First-principles data

* PN₄H₈Cl [Pbcn]: HSE06 theoretical band-gap energy 6.51 eV
* Ca2Si3O8 [C2/m], -0.5% biaxial strain in the (001) plane: B3PW91 theoretical band-gap energy 6.66 eV